DFT results

MnPbBr₆ (P3̄1m) by r2SCAN+U+rVV10 => Nv at room temperature 4.2e+19 cm⁻³, energy offset ΔE to the next same-spin valence band 0.18 eV, separation of the valence-band edges of the two spin channels 0.05 eV
Mn3V(PO4)4 (Pm) by r2SCAN+U => Nv at room temperature 4.3e+20 cm⁻³, energy offset ΔE to the next same-spin valence band 0.02 eV, separation of the valence-band edges of the two spin channels 1.01 eV
V₃O₄F₂ (P1̄) by r2SCAN+U => Nv at room temperature 1.7e+20 cm⁻³, energy offset ΔE to the next same-spin valence band 0.01 eV, separation of the valence-band edges of the two spin channels 2.25 eV
TaEuBa₂O₆ (R3̄) by DFT (r2SCAN) => Nv at room temperature 1.6e+20 cm⁻³, energy offset ΔE to the next same-spin valence band 0.00 eV, separation of the valence-band edges of the two spin channels 0.73 eV
URb₃I₂Cl₆ (C2/m) by r2SCAN+U => Nv at room temperature 3e+20 cm⁻³, energy offset ΔE to the next same-spin valence band 0.05 eV, separation of the valence-band edges of the two spin channels 0.00 eV
UTlKCl₆ (P3̄1c) by r2SCAN+U => Nv at room temperature 3.5e+20 cm⁻³, energy offset ΔE to the next same-spin valence band 0.00 eV, separation of the valence-band edges of the two spin channels 0.90 eV
BaMn₃P₄O₁₄ (P2₁/c) by r2SCAN+U => Nv at room temperature 4.1e+20 cm⁻³, energy offset ΔE to the next same-spin valence band 0.00 eV, separation of the valence-band edges of the two spin channels 0.25 eV
ZnNiMnF6 (P-31c) by r2SCAN+U => Nv at room temperature 2.6e+20 cm⁻³, energy offset ΔE to the next same-spin valence band 0.00 eV, separation of the valence-band edges of the two spin channels 1.50 eV